formula; symmetry; theory; result
K2Cu2TiS4; #21; r2SCAN+rVV10; volume of the conventional unit cell (18 atoms) 383.8 Å³
hexagonal La2O3; P-3m1; LAK; "unit cell volume (5 atoms) 84.95 Å³; volume per atom 16.99 Å³"
AlB2-type yttrium diboride; -; revPBE; cell volume (3 atoms) 36.81 Å³
disilver carbonate; #12; vdW-DF-cx; unit cell volume (24 atoms) 298.8 Å³
CsCu2I3; #63; BEEF-vdW; "unit cell volume 955.0 Å³; number of atoms in the cell 24; volume per atom 39.79 Å³"
Ca3Ga4Ge; I4/mcm; r²SCAN; "volume of the conventional unit cell 739.2 Å³; number of atoms in the cell 32; volume per atom 23.10 Å³"
HoOH; #216; PBEsol; cell volume V (12 atoms) 142.1 Å³
TaGa3; #139; PET-MAD-S 1.6 (machine-learned potential); unit cell volume (8 atoms) 123.6 Å³
potassium tetrafluoropalladate(II); #12; r2SCANh; unit cell volume (14 atoms) 239.0 Å³
LiLaCdSb2; #47; PET-OMat-S (machine-learned potential); "unit cell volume 133.0 Å³; number of atoms in the cell 5"
KLiNb2O6; #5; r²SCAN; "conventional cell volume 277.3 Å³; number of formula units Z 2"
Hf3TiMo8; #115; PBEsol; "conventional cell volume 207.2 Å³; number of formula units Z 1; volume per atom 17.27 Å³"
PbBiO(PO4); #2; r²SCAN; "unit cell volume 244.3 Å³; number of formula units Z 2"
Sm-211 (BaSm2CuO5); -; HSEsol; unit-cell volume (Z = 4) 503.6 Å³
NaLiTa2O6; Pmm2; PBEsol; "cell volume V 123.4 Å³; number of formula units Z 1"
Cs3VOF5; #107; r2SCAN+U; "unit cell volume 419.0 Å³; number of atoms in the cell 20"
Hf3VPd4Sn4; #215; r²SCAN; "cell volume V 248.6 Å³; number of formula units Z 1; volume per atom 20.72 Å³"
Na2Ca(CO3)2; #1; r²SCAN; "unit cell volume (Z = 1) 133.4 Å³; volume per atom 12.13 Å³"
K2Na2SSe; #99; AM05; "unit cell volume 166.4 Å³; number of formula units Z 1"
Ca3ScCoO6; R-3c; PBE+U; "cell volume V (hexagonal axes) 780.1 Å³; number of atoms in the cell 66"
NaGaGeSe4; I-4; vdW-DF3-opt2; "volume of the conventional unit cell 380.1 Å³; number of formula units Z 2; volume per atom 27.15 Å³"
Ti3Sn; #221; LDA; "volume of the conventional unit cell (Z = 1) 67.46 Å³; volume per atom 16.86 Å³"
BiAsN2F2; #15; PBE+D3(BJ); unit cell volume (24 atoms) 368.9 Å³
GeCH6; #36; r2SCAN+D4; "unit-cell volume 371.5 Å³; number of formula units Z 4; volume per atom 11.61 Å³"